At the r²SCAN+rVV10 level, a SrO(100)/CuGaS₂(110) stack shows a work per unit area to separate the interface into two free surfaces of 0.800 J m⁻², a minimum interfacial distance of 1.90 angstrom and an interface dipole potential of -3.14 eV.

At the r2SCAN level, TiNi₃Zn₂ (#123) shows a B_0 of 169 GPa.

According to r2SCAN, MnIr₆In₅ (#65) has a magnetization of 0.29 T and a spin polarization at the Fermi level of 23 %.

At the HSE06 level, Mg4CdS5 (I4/m) shows a calculated direct gap E_g^dir of 3.27 eV.

According to strained cells' stresses (r²SCAN), La₃GaO₆ (#36) has a longitudinal modulus M passed to AMSET of 187 GPa.

According to r2SCAN, CuAu₂TaTe₄ (#144) has a r2SCAN Boltzmann-transport lattice thermal conductivity κ_l along the best-conducting direction at 300 K of 1.57 W/m·K.

At the HSE06 level, KAgTe (P-6m2) shows a calculated bandgap of 1.2 eV.

At the HSE06 + SOC level, holes in Sr3Si2As4 (C2/c) shows a 300 K Seebeck coefficient when doped to 1e+18 carriers per cubic centimeter of 473 μV/K, a 300 K Seebeck coefficient when doped to 1e+19 carriers per cubic centimeter of 286 μV/K, a 300 K Seebeck coefficient when doped to 1e+20 carriers per cubic centimeter of 160 μV/K and a 300 K Seebeck coefficient when doped to 1e+21 carriers per cubic centimeter of 58 μV/K.

At the r2SCAN level, CsNaMgPb (Ama2) shows a lattice parameter a of 6.718 angstrom, a unit cell dimension b of 9.058 angstrom, a cell length c of 10.99 angstrom, a crystal density of 3.846 g/cm^3, an average nearest-neighbor distance of 3.240 angstrom and a smallest first-neighbour distance of lead of 2.831 angstrom.

According to r²SCAN shifted to the HSE06 gap + SOC, Cs₂Rb₃TlBr₆ (#12) has a static index of refraction (electronic only) of 1.70, an electronic contribution to the dielectric constant of 2.89, a refractive index at 589 nm of 1.74, a static electronic birefringence of 0.008, a double refraction for 589 nm light of 0.009 and a V_d of 26.

At the HSEsol level, TiCo3Zn2 (P4/mmm) (remark: without LO-TO splitting) shows a maximum zone-center phonon frequency (no LO-TO splitting) of 325 cm^-1.

According to r2SCAN, PtCu2Zn (P4/mmm) has a V/N of 13 Å^3/atom.